vdW-DF3-opt2 run on orthorhombic Ta2CSi (space group Pmn2_1, No. 31) finished: volume of the conventional unit cell (Z = 2) = 112.5 Å³, volume per atom = 14.06 Å³
HSE03 run on monoclinic CuAg2C3N3S3 (space group Cm, No. 8) finished: conventional cell volume = 517.1 Å³, number of atoms in the cell = 24